First-principles data

trigonal Fe₅Mn₃TaHf₃ in #156 | r2SCAN meta-GGA | magnetization M: 1.20 μB/atom
(010) orthorhombic Cu₃ZrHf surface in #63, 12.6 Å thick layer | DFT (PBEsol) | work function φ: 3.42 eV
monoclinic Fe₂PO₄Cl in #15 | r²SCAN+U | m*_h,b: 22 m0 | hole band mass in a direction inclined at 14° to [100]: 46 m0
zinc-blende ZnTe, carriers: holes, per-atom: 0.1 | r2SCAN meta-GGA | r2SCAN superconducting transition temperature at a doping of 0.1 holes per atom: 0.0 K | T_c (anisotropic, r2SCAN, 0.1 holes/atom): 0.0 K | λ (r2SCAN, 0.1 holes/atom): 0.27 | logarithmic average phonon frequency ω_log at 0.1 holes per atom in r2SCAN: 9.2 meV